DFT results

Cr3Si-type Zr3Hg / DFT-PBEsol / net magnetic moment 0.00 μB per formula unit
rhombohedral zirconium titanium carbide (Zr4TiC5) (R-3m) / DFT-PBEsol / net moment 0.00 μB/formula unit
tetragonal lanthanum fluoride (LaF) (P42/mmc) / DFT (r2SCAN) / magnetic moment per formula unit 0.3 μB
tetragonal lutetium rhenium oxide (Lu2ReO5) (I4/m) / DFT (r2SCAN) / total magnetic moment 0.00 μB per formula unit